formula & symmetry & method & remark & result \\
\hline
Na3AsS4 & Pmn21 & r2SCAN meta-GGA & - & cell volume 429.7 Å³; number of formula units Z 2 \\
AlB2-type PuB2 & - & PET-OMat-S (machine-learned potential) & not the ground state & cell volume V 34.11 Å³; number of formula units Z 1 \\
Ni3Co3FeGe & P4mm, no. 99 & PET-OMat-S (machine-learned potential) & - & unit cell volume (Z = 1) 89.22 Å³ \\
WTiSi & Pmmn & PET-MAD-S 1.6 (machine-learned potential) & - & unit cell volume (Z = 2) 92.28 Å³ \\
Mo2B4C & P6_3/mmc, no. 194 & r2SCAN meta-GGA & - & cell volume V 123.8 Å³; number of atoms in the cell 14 \\
BiMg2AsP2 & P1, no. 1 & HSE06 hybrid DFT & - & cell volume V (6 atoms) 146.9 Å³ \\
CdZn2Sb2P4 & P-42m, no. 111 & RPBE & - & volume of the unit cell (9 atoms) 232.6 Å³ \\
La3Ge2N3O4 & I-4m2, no. 119 & DFT (PBEsol) & - & unit cell volume (Z = 2) 300.5 Å³ \\